DFT results

With DFT (PBEsol), we obtain for Pt₁₀RhIr in I4/mmm, tetragonal ((001) in-plane biaxial strain of +3%, no out-of-plane cell relaxation) a lowest q = 0 optical phonon frequency ν_opt (minus sign if imaginary) of 46.53 cm^-1. With r2SCAN meta-GGA, we obtain for GaIn₆YN₈ in P3m1, trigonal a lowest q = 0 optical phonon frequency ν_opt (minus sign if imaginary) of 32.35 cm^-1, a direction-averaged lattice contribution to the thermal conductivity at room temperature of 35.03 W/mK, a lattice contribution to the thermal conductivity normal to the c axis at room temperature of 42.82 W/mK, a lattice contribution to the c-axis thermal conductivity at room temperature of 19.45 W/mK and a mean phonon thermal conductivity κ_ph at room temperature, excluding phonon-isotope scattering of 35.39 W/mK. With DFT (PBEsol), we obtain for CuHf₄GeN₂ in P6̄m2, hexagonal a lowest q = 0 optical phonon frequency ν_opt (minus sign if imaginary) of 50.77 cm^-1. With DFT (PBEsol), we obtain for SiN₂ in Pa3̄, cubic (ε_[110] = +0.5%, uniaxial) a lowest q = 0 optical phonon frequency ν_opt (minus sign if imaginary) of 399.9 cm^-1, an ε_∞ (isotropic average) of 5.595 and a mean long-wavelength refractive index of 2.365. Calculations on In₂Cu in Fm3̄m, cubic with DFT (PBEsol) yield a lowest q = 0 optical phonon frequency ν_opt (minus sign if imaginary) of 124.1 cm^-1. Calculations on LiLu2TaO6 in P21/c (on the lattice of LiLa2TaO6) with DFT (PBEsol) yield a lowest q = 0 optical phonon frequency ν_opt (minus sign if imaginary) of -61.44 cm^-1, an ε_∞ (isotropic average) of 4.412 and a mean long-wavelength refractive index of 2.101. With DFT (PBEsol), we obtain for Tl3NbO4 in Imm2 a lowest q = 0 optical phonon frequency ν_opt (minus sign if imaginary) of 20.42 cm^-1, an ε_∞ (isotropic average) of 5.284 and a mean long-wavelength refractive index of 2.299. With DFT (PBEsol), we obtain for Al₂ZnMo in I4/mmm, tetragonal a lowest q = 0 optical phonon frequency ν_opt (minus sign if imaginary) of 131.1 cm^-1. Calculations on AgKSiF₆ in P312, trigonal (using the RbAgSiF₆ cell parameters) with DFT (PBEsol) yield a lowest q = 0 optical phonon frequency ν_opt (minus sign if imaginary) of 30.83 cm^-1, an ε_∞ (isotropic average) of 1.944, a mean long-wavelength refractive index of 1.394 and an extraordinary minus ordinary refractive index of -0.060. Calculations on Sc₂PN in P4/mmm, tetragonal (P = 4.5 GPa) with r2SCAN meta-GGA yield a lowest q = 0 optical phonon frequency ν_opt (minus sign if imaginary) of -174.7 cm^-1. With r2SCAN meta-GGA, we obtain for Mn4Pd4Ge in I4/mmm (on the lattice of Ag4Pd4Ge) a lowest q = 0 optical phonon frequency ν_opt (minus sign if imaginary) of 74.78 cm^-1. Calculations on pyrochlore V₂Lu₂O₇ in Fd3̄m, cubic (P = 12 GPa) with r2SCAN meta-GGA yield a lowest q = 0 optical phonon frequency ν_opt (minus sign if imaginary) of 45.10 cm^-1. With DFT (PBEsol), we obtain for Zn₂Ca₂Eu in Cmmm, orthorhombic a lowest q = 0 optical phonon frequency ν_opt (minus sign if imaginary) of 64.32 cm^-1. With HSE06 hybrid DFT, we obtain for Cd3Zn3S2Te4 in Cm (+0.5% biaxial strain in the (001) plane) a lowest q = 0 optical phonon frequency ν_opt (minus sign if imaginary) of 27.42 cm^-1. With PET-OMAD-S (machine-learned potential), we obtain for SnAlPt in F4̄3m, cubic a lowest q = 0 optical phonon frequency ν_opt (minus sign if imaginary) of 162.8 cm^-1. Calculations on Cu₂Si in Fm3̄m, cubic (using the Cu₂Ge cell parameters) with DFT-LDA yield a lowest q = 0 optical phonon frequency ν_opt (minus sign if imaginary) of 145.8 cm^-1. Calculations on Al₇Sb in P6̄m2, hexagonal with MACE-MPA-0 (machine-learned potential) yield a lowest q = 0 optical phonon frequency ν_opt (minus sign if imaginary) of 59.10 cm^-1. With r2SCAN meta-GGA, we obtain for TiWSi in P4/nmm (on the lattice of TiVSi) a lowest q = 0 optical phonon frequency ν_opt (minus sign if imaginary) of 162.3 cm^-1. With SevenNet-0 (machine-learned potential), we obtain for CdCaAsH in P6₃mc, hexagonal a lowest q = 0 optical phonon frequency ν_opt (minus sign if imaginary) of 49.02 cm^-1. Calculations on CdGa4Bi4Te in R3m (+3% biaxial strain in the (11-20) plane) with DFT (PBEsol) yield a lowest q = 0 optical phonon frequency ν_opt (minus sign if imaginary) of 21.37 cm^-1. With SG4, we obtain for CsCuC2 in P4/mmm a lowest q = 0 optical phonon frequency ν_opt (minus sign if imaginary) of 24.53 cm^-1, an ε_∞ (isotropic average) of 3.657 and a mean long-wavelength refractive index of 1.912. Calculations on Au₃Pt₂ in R3̄m, rhombohedral (under biaxial strain of +2% in the (0001) plane) with r2SCAN meta-GGA yield a lowest q = 0 optical phonon frequency ν_opt (minus sign if imaginary) of 35.91 cm^-1. Calculations on Ca2CdZnSe2S2 in C2 with DFT (PBEsol) yield a lowest q = 0 optical phonon frequency ν_opt (minus sign if imaginary) of 52.20 cm^-1, an ε_∞ (isotropic average) of 5.352 and a mean long-wavelength refractive index of 2.313. With SevenNet-l3i5 (machine-learned potential), we obtain for Pb₂CsRbAs₂ in C2/m, monoclinic a lowest q = 0 optical phonon frequency ν_opt (minus sign if imaginary) of 25.04 cm^-1.